Computed values

diopside (CaMgO₆Si₂) in C2/c, Mg vacancy; r2SCAN with HSE06 band edges (remark: further charges may be stable); (−2/−1) charge transition level above the VBM 2.49 eV; (−2/−1) charge transition level below the CBM 4.52 eV
tetragonal O₄TiZn₂, substitutional N impurity at the O site, on the 8d position, fractional coordinates 0.02, 0.26, 0.25; HSE06; (+2/+3) charge transition level above the VBM 0.82 eV; (+2/+3) charge transition level below the CBM 3.34 eV; (+1/+2) charge transition level above the VBM 1.15 eV; (+1/+2) charge transition level below the CBM 3.01 eV; (0/+1) charge transition level above the VBM 1.24 eV; (0/+1) charge transition level below the CBM 2.92 eV